Calculated properties

Calculations on Mn on Y's site in scheelite-type YVO4 (in the growth that favours it most) with r²SCAN with HSE06 band edges yield a formation energy at the VBM for charge state +2 of -0.33 eV, a formation energy at the VBM for charge state +1 of 0.03 eV and a formation energy at the VBM for charge state -1 of 3.29 eV.
Calculations on Pt vacancy in half-Heusler TiPtGe (F-43m) (in the growth that favours it most) with r²SCAN with HSE06 band edges (remark: further charges may be stable) yield a formation energy at the VBM for charge state 0 of 1.82 eV.
Calculations on substitutional Ba on the Cs site (Ba_Cs) in C2 Cs1 O6 Sm1 (C2/c, #15) (optimal growth conditions for forming the defect) with r²SCAN with HSE06 band edges (remark: further charges may be stable) yield a formation energy at the VBM for charge state +1 of -2.58 eV and a formation energy at the VBM for charge state -1 of 8.33 eV.
Calculations on Zn on Sb's site in orthorhombic Sb2Se3 (Pnma) (site 4c at 0.03 0.25 0.17, in the growth that favours it most) with r²SCAN+rVV10 with HSE06 band edges yield a formation energy at the VBM for charge state +1 of 0.71 eV and a formation energy at the VBM for charge state -1 of 1.34 eV.
Calculations on substitutional Ba on the K site (Ba_K) in Be1 K4 P2 (R-3m, #166) (6c site (0, 0, 0.21), most favorable growth conditions for this defect) with r²SCAN+rVV10 with HSE06 band edges (remark: further charges may be stable) yield a formation energy at the VBM for charge state +1 of -1.06 eV and a formation energy at the VBM for charge state 0 of 0.75 eV.
Calculations on a missing Cu atom (v_Cu) in Al1 Cu2 In1 Te4 (I-42m, #121) (optimal growth conditions for forming the defect) with r²SCAN+rVV10 with HSE06 band edges yield a formation energy at the VBM for charge state 0 of 0.45 eV and a formation energy at the VBM for charge state -1 of 0.50 eV.
Calculations on an As interstitial (As_i) in hexagonal BN (optimal growth conditions for forming the defect) with r²SCAN+rVV10 with HSE06 band edges yield a formation energy at the VBM for charge state +2 of 3.00 eV, a formation energy at the VBM for charge state +1 of 3.51 eV, a formation energy at the VBM for charge state 0 of 5.78 eV, a formation energy at the VBM for charge state -1 of 8.98 eV and a formation energy at the VBM for charge state -3 of 18.38 eV.
Calculations on C on O's site in Ba5Ta4O15 (P-3m1) (site 3e at 0.5 0 0, in the growth that favours it most) with r²SCAN with HSE06 band edges (remark: further charges may be stable) yield a formation energy at the VBM for charge state 0 of 3.93 eV and a formation energy at the VBM for charge state -1 of 6.54 eV.